Computed values

r2SCAN+rVV10 run on BiInS2 [R-3m] finished: density = 6.30 g/cm³, energy above competing phases = 166 meV/atom, cohesive energy = 3.25 eV/atom, states at Fermi level = 0.01 per eV per atom